Q: What does self-consistent phonons (a learned potential corrected by r²SCAN, on DFT's structure as the potential relaxed it when warm) give for cubic perovskite CsHgF3 [Pm-3m]?
A: The temperature above which the structure is dynamically stable by SCPH with a machine-learning potential corrected to r2SCAN is 0.0 K, the static-limit frequency of the lowest-lying mode that doubles the unit cell, from SCPH at 300 K with a machine-learned potential corrected to the r2SCAN level is 44 1/cm, the static SCPH frequency of the lowest zone-center optical mode at 300 K using an r2SCAN-corrected MLIP is 65 1/cm, the lowest optical phonon frequency at q = 0 in the static limit, if the mode is polar, at 300 K from SCPH with a machine-learned potential corrected to r2SCAN is 65 1/cm, the static frequency of the softest supercell mode at 300 K from SCPH with an r2SCAN-corrected MLIP is 26 1/cm and the vibrational entropy at 300 K by SCPH in a potential corrected to r2SCAN is 199.0 J/(mol K).

Q: What does PBEsol, harmonic, at constant volume give for LiRh₄AlGe₂ [R-3m, no. 166]?
A: The harmonic lattice specific heat at 298 K computed with the PBEsol functional is 180.0 J/(mol K).

Q: What does PET-OMAD-S (machine-learned potential) give for Heusler TiCu2In [Fm-3m]?
A: The frequency of the lowest Γ-point optical mode (negative values denote imaginary frequencies) is 135.5 1/cm, the mean coefficient of linear thermal expansion at T = 300 K is 15.07 ×10⁻⁶ K⁻¹, the macroscopic Grüneisen parameter at 300 K is 2.094, the heat capacity C_p at 300 K is 97.72 J/(mol K) and the S at 298.15 K is 143.20 J/(mol K).

Task: estimate the a learned potential, harmonic, at constant volume, on a structure that the potential relaxed and DFT didn't result for zirconium cobalt hydride (ZrCoH3) [Cmcm, no. 63] (element: H).
Answer: harmonic heat capacity at 298 K by a learned potential 57.0 J/(mol K)

Task: estimate the PBEsol, quasi-harmonic to first order, at constant pressure, with the electrons' part, if any result for K₂PdC₂ [P-3m1, no. 164].
Answer: PBEsol specific heat at constant pressure at 300 K 107.0 J/(mol K)

Task: estimate the PBEsol, harmonic, at constant volume result for Ra₂SrF₆ [I4/mmm, no. 139].
Answer: harmonic lattice specific heat at 298 K computed with the PBEsol functional 209.7 J/(mol K)

Q: What does PET-OMAD-S (machine-learned potential) give for Li2RhAl [F-43m]?
A: The frequency of the lowest Γ-point optical mode (negative values denote imaginary frequencies) is 234.5 1/cm, the mean coefficient of linear thermal expansion at T = 300 K is 13.60 ×10⁻⁶ K⁻¹, the macroscopic Grüneisen parameter at 300 K is 1.291, the heat capacity C_p at 300 K is 85.44 J/(mol K) and the S at 298.15 K is 91.92 J/(mol K).

Task: estimate the PBEsol, harmonic result for ZrAu4 [I4/m] (element: Au).
Answer: upper bound over lower bound of the lowest phononic bandgap from DFT-PBEsol (taken as 1 without a gap) 1.21, PBEsol zero-point energy 20.1 meV atom⁻¹, harmonic lattice entropy at 298 K from PBEsol phonons 218.0 J/(mol K), mean vibration frequency ⟨ω⟩ of gold atoms with the PBEsol functional 94 1/cm, Au-sublattice mean force constant with the PBEsol functional 115 N/m and Au RMS thermal displacement per Cartesian direction at 0 K from PBEsol 0.0323 Å

Q: What does PBEsol give for 1T-palladium ditelluride (PdTe2)?
A: The frequency of the lowest Γ-point optical mode (negative values denote imaginary frequencies) is 81.05 1/cm, the mean coefficient of linear thermal expansion at T = 300 K is 12.49 ×10⁻⁶ K⁻¹, the macroscopic Grüneisen parameter at 300 K is 1.485, the heat capacity C_p at 300 K is 74.79 J/(mol K) and the S at 298.15 K is 125.04 J/(mol K).
Experiment gives it a linear thermal expansion coefficient of 30 10⁻⁶/K (Cd(OH)2 (C6) type, along c, 293 to 557 K, high-temperature X-ray diffraction), a heat capacity of 76.6 J/(mol K) (merenskyite, 298.15 K) and a standard entropy of 30.25 cal/(mol K) (CdI2 type, 298.15 K, heat capacity calorimetry).

Q: What does a learned potential, harmonic, at constant volume, on a structure that the potential relaxed and DFT didn't give for Cs₂CrO₃ [C2/c, no. 15]?
A: The harmonic heat capacity at 298 K by a learned potential is 123.6 J/(mol K).

Task: estimate the r²SCAN, harmonic result for ZrPtSn [F-43m, no. 216].
Answer: ratio of upper to lower edge energy of the lowest-energy phonon gap with the r2SCAN meta-GGA (taken as 1 if gapless) 1.07, phonon zero-point energy computed with the r2SCAN functional 27.9 meV atom⁻¹ and DFT (r2SCAN) vibrational entropy at T = 298 K 105.6 J/(mol K)

Q: What does PBEsol give for Ga₂PAs [P3m1, no. 156]?
A: The S at 298.15 K is 119.44 J/(mol K).